First-principles data

Formula & Functional & Remark & Hole Schottky barrier [eV] \\
\hline
1L-BiOI/VS$_2$ interface & r2SCAN+rVV10 with HSE06 band edges & this method failed a lab check: a barrier's change between two contacts, against spectra & 1.26 \\